First-principles data

At the r2SCAN level, YScZn in P6_3/mmc, No. 194 shows a unit cell volume (Z = 2) of 137.4 Å³. At the r2SCAN level, La2Pt3Si5 in Ibam, No. 72 shows a unit cell volume (Z = 4) of 723.2 Å³. According to LDA, PtNi3Ge2Si2 in Pm, No. 6 has a unit cell volume of 104.4 Å³ and a number of atoms in the cell of 8. According to r2SCAN, Mo2AlRh in Pmm2, No. 25 has a unit cell volume of 59.38 Å³, a number of atoms in the cell of 4 and a volume per atom of 14.84 Å³. According to PBEsol, Mn2Ir2Co2GaSi in P-4m2, No. 115 has a unit cell volume (8 atoms) of 98.59 Å³. At the r2SCAN+SOC level, Zr2WGe6 in C222, No. 21 shows a unit cell volume of 305.0 Å³ and a number of atoms in the cell of 18. According to r2SCAN, Ni8Ga9 in P-3m1 has a unit cell volume (17 atoms) of 211.3 Å³. According to LDA, LiBaAs in P-6m2, No. 187 has a unit cell volume (3 atoms) of 76.50 Å³. According to PET-OMat-S (machine-learned potential), zinc-blende SiGe in F-43m has a unit cell volume of 175.6 Å³ and a number of atoms in the cell of 8. According to r2SCAN, Ca3Pt2Au in Cmmm, No. 65 has a unit cell volume (Z = 2) of 260.8 Å³. At the r2SCAN level, SrFI in P4/nmm, No. 129 shows a unit cell volume of 165.7 Å³, a number of atoms in the cell of 6 and a volume per atom of 27.62 Å³. According to SevenNet-l3i5 (machine-learned potential), Hf3Ti3Ru4Ir2 in P4/mmm, No. 123 has a unit cell volume (12 atoms) of 194.6 Å³. According to PBE, BeMgO2 in P3m1, No. 156 has a unit cell volume of 38.58 Å³ and a number of formula units Z of 1. According to HSE06, LiMgCl2Br in P2_1/m, No. 11 has a unit cell volume (10 atoms) of 229.7 Å³. According to r2SCAN, CdSiN2 in Pna2_1, No. 33 has a unit cell volume (Z = 4) of 189.6 Å³ and a volume per atom of 11.85 Å³. According to PET-MAD-S 1.6+D3(BJ) (machine-learned potential), Br2ICl in C2/m, No. 12 has a unit cell volume of 519.7 Å³ and a number of formula units Z of 4.